Compound & Symmetry & Method & ΔE(VB1–VB2) [eV] \\
\hline
orthorhombic indium(III) telluride & Imm2, #44 & r²SCAN+rVV10 & 0.66 \\
KInS2 & C2/c & r²SCAN+rVV10 & 0.00 \\
BaSe & Pm-3m & r²SCAN+rVV10 & 1.46 \\
W(PO4)2 & P-3m1 & r²SCAN+rVV10 & 0.00 \\